{"formula": "amorphous In58Sn19W14Si9 oxide", "xc": "r2SCAN with HSE06's shift", "remark": "a learned potential made the glass", "theoretical Tauc gap energy ET [eV]": 3.185, "n(633 nm)": 2.013}